Simulation summary

[MACE-MPA-0 (machine-learned potential)] NaAuS₂ (space group #12): polycrystalline shear modulus in the Voigt-Reuss-Hill approximation = 10.76 GPa, VRH-averaged elastic modulus E = 28.91 GPa, ν (Hill average) = 0.343, polycrystalline P-wave velocity = 3.055 km/s, v_t (polycrystal) = 1.494 km/s, Debye temperature (elastic) = 172.1 K
[r2SCAN] Sr₂CuRhO₅ (space group #36): phonon band centre = 298 1/cm, first-moment Debye temperature = 571 K, largest phonon DOS gap = 152 1/cm, zero-point vibrational energy = 55.4 meV per atom, c_v at 298 K = 0.438 J/g·K
[r2SCAN] Pd6GaSn (space group P4/mmm): palladium 4d density of states at the Fermi energy per eV per palladium atom = 0.72, gallium 4s density of states at the Fermi energy per eV per gallium atom = 0.19, gallium 4p density of states at the Fermi energy per eV per gallium atom = 0.19, tin 5s density of states at the Fermi energy per eV per tin atom = 0.18, tin 5p density of states at the Fermi energy per eV per tin atom = 0.23
[PET-MAD-S 1.6 (machine-learned potential)] SrB2S4 (space group Cccm): bulk modulus K = 48 GPa